C4H2N2O4 (P212121) by r2SCAN+rVV10 => splitting of the top two valence bands 0.00 eV
C9H6N6 (P-1) by r2SCAN+rVV10 => splitting of the top two valence bands 0.17 eV
BaMo3O10 (P21/c) by DFT (r2SCAN) => splitting of the top two valence bands 0.00 eV
Cs3K2TlBr6 (C2/m) by r2SCAN+rVV10 => splitting of the top two valence bands 0.66 eV